r²SCAN run on Cd2Ge2AsP3 (#5), 600 K finished: median free path of the heat carriers = 140 nm, median velocity of the phonons responsible for heat conduction = 2.6 km s⁻¹, median relaxation time τ of the heat carriers = 47 ps
r²SCAN + SOC run on YPoBr (Pmmn) finished: valence-band spin splitting = 0.00 meV, valence-band spin-splitting coefficient α = 0.00 eV Å, conduction-electron spin splitting = 0.00 meV, conduction band spin splitting parameter αc = 0.00 eV Å